Calculated properties

Calculations on rhombohedral NaSr3TaO6 (space group R-3c) with r2SCAN yield a quadrupole coupling size (Sr) of 40.9 MHz, a highest NQR line (Sr) of 6.82 MHz, a field gradient Vzz (Ta) of 1.90 ×10²¹ V/m², a field gradient's asymmetry (Ta) of 0.00, a quadrupole coupling size (Ta) of 145 MHz and a highest NQR line (Ta) of 31.2 MHz.